DFT results

- TlBaF$_{5}$ (Pbcm): r2SCAN+rVV10 unit cell volume (Z = 4) 438.8 Å³
- Zn$_{2}$TeO$_{5}$ (C2/c): HSE06 unit cell volume (Z = 4) 359.0 Å³
- HfZrSe$_{2}$Te$_{2}$ (P2/m): PBE+D3(BJ) unit cell volume (6 atoms) 158.4 Å³
- TiVMoTe$_{4}$ (Cm): r²SCAN unit cell volume 341.0 Å³, number of formula units Z 2